r²SCAN run on CoPtNi₃Al₅ (space group I4mm), +3% (001) biaxial strain, out-of-plane dimension fixed finished: density of states within about 0.4 eV of the Fermi level = 0.510 states/eV per atom, energy relative to the unstrained cell = 24.02 meV/atom, mean in-plane stress, positive in tension = 9.847 GPa
HSE run on CaZnF₅ (space group C2/c) finished: density of states within about 0.4 eV of the Fermi level = 0.357 states/eV per atom